Computed values

| formula | space group | system | theory | result |
|---|---|---|---|---|
| AlKSe2 | I4/mcm | -1.2% (001) biaxial strain | DFT-PBEsol | median of the optical transition energies 5.804 eV; strain energy per atom 1.436 meV atom⁻¹; ⟨σ∥⟩ (tension positive) -0.733 GPa |
| PtZr2S3Se3 | R3 | on the lattice of HfZr2S3Se3 | r2SCAN+D3(BJ) | median of the optical transition energies 3.229 eV |
| silver pyrosilicate | P2/c | under uniaxial strain of +3% in the [010] direction | mTASK | median of the optical transition energies 7.411 eV |
| Cu2BiYO4 | P-3m1 | SL with (m, n) = (1, 1) | DFT-HSE06 | median of the optical transition energies 7.184 eV |